Computed values

SrPbCl₄ (strontium lead chloride) [#129] / r2SCAN+D3(BJ) / volume of the conventional unit cell: 325.1 Å³ / number of atoms in the cell: 12
Ba-Cu compound Ba₄Cu [#221] / vdW-DF-C09 / volume of the conventional unit cell: 229.7 Å³ / number of atoms in the cell: 5
LiVN₂F₄ [#82] / r2SCAN / volume of the conventional unit cell: 209.4 Å³ / number of atoms in the cell: 16
LaPdSb₂ (lanthanum palladium antimonide) [#129] / PET-MAD-S 1.6 (machine-learned potential) / volume of the conventional unit cell: 205.3 Å³ / number of atoms in the cell: 8